Calculated properties

[rMS-RPBEl] Sn4WC5 in P3m1: unit cell volume = 156.5 Å³, number of atoms in the cell = 10
[DFT-PBEsol] In5Ag9 in P3m1: unit cell volume = 274.9 Å³, number of formula units Z = 1
[GFN1-xTB (tight binding)] PbTe2 in I4/mcm: unit cell volume (Z = 4) = 332.1 Å³
[DFT-r2SCAN] IrHf3N in Cmcm: unit cell volume = 325.0 Å³, number of atoms in the cell = 20, volume per atom = 16.25 Å³